DFT results

monoclinic RuAsSe (space group P2$_{1}$, monoclinic) by r²SCAN+rVV10 → cell volume V 210.7 Å³, number of atoms in the cell 12, volume per atom 17.56 Å³